Ho2O3 (Ia-3), at 600 K by r2SCAN → phonon frequency below which 50% of the heat is carried for a grain size of 100 nm 59 cm-1, phonon frequency below which 90% of the heat is carried for a grain size of 100 nm 139 cm-1
Ba3Ti2Te6 (I4/mmm) by r2SCAN (remark: doubtful: the cell isn't fully relaxed) → density of states within about 0.4 eV of the Fermi energy 0.454 states/eV per atom, near-E$_F$ spin polarization 85.38 %, maximum spin magnetic moment on a single atom 0.915 Bohr magnetons
ScZrInAl (P4mm) by r2SCAN → incompressibility 88 GPa
URuSb (P-62m, #189) by r2SCAN → occupation n_6d per U atom 2.7, mean energy of the filled uranium 6d states measured from the Fermi level -2.98 eV, occupation n_5f per U atom 2.9, mean energy of the filled uranium 5f states measured from the Fermi level -0.79 eV, occupation n_4d per Ru atom 7.4, mean energy of the filled ruthenium 4d states measured from the Fermi level -2.40 eV
ZrTiFe2Ir2Al2 (P-4m2) by revTPSS (remark: doubtful: it includes the strain energy of another functional's geometry) → ΔH$_f$ -0.73 eV per atom
Mg$_5$B$_4$ (P6/mmm, #191) by r2SCAN → cell volume per atom 14.4 A^3/atom
Na3Co3MnO8 (R-3m) by r2SCAN+U → electron effective mass for density of states calculations 1.7 m_e, N$_c$ at room temperature 5.6e+19 cm⁻³, separation between the lowest conduction band and the next one of the same spin 0.22 eV, hole mass 5.9 m_e, m$_{dh}$* 13 m_e, valence-band effective DOS at room temperature 1.2e+21 cm⁻³
LiSn$_2$SbTe$_4$ (P2/m, #10), 121Sb Mössbauer parameters by r2SCAN+rVV10 → antimony isomer shift referenced to InSb -5.76 mm/s, Sb quadrupole interaction eQV_zz 1.05 mm/s, EFG tensor eigenvalue V$_{zz}$ for Sb -2.40 ×10²¹ V/m², (V$_{xx}$ − V$_{yy}$)/V$_{zz}$ at the Sb site 0.40
C15 PuAl$_2$ by r2SCAN → ε$_2$^inter(3 eV) 18, ε$_2$^inter(5 eV) 8.9
RhGa2Sn (Cmcm) by r2SCAN → EFG tensor eigenvalue V$_{zz}$ for Sn 26.1 ×10²¹ V/m², (V$_{xx}$ − V$_{yy}$)/V$_{zz}$ at the Sn site 0.72
Fe$_2$Co$_2$Ni$_2$GaAl (P-4m2, #115) by r2SCAN → avg. Bader charge (Fe) 0.36 e, avg. Bader charge (Co) -0.58 e, avg. Bader charge (Ni) -0.79 e, avg. Bader charge (Ga) 0.19 e, avg. Bader charge (Al) 1.83 e
SrMnNb$_2$N$_4$ (Cmcm, #63) by r2SCAN → magnitude of the Mn quadrupole coupling constant 23.6 MHz, frequency of the uppermost Mn NQR line 7.02 MHz, EFG tensor eigenvalue V$_{zz}$ for Nb -6.24 ×10²¹ V/m², (V$_{xx}$ − V$_{yy}$)/V$_{zz}$ at the Nb site 0.19, magnitude of the Nb quadrupole coupling constant 48.3 MHz, frequency of the uppermost Nb NQR line 8.03 MHz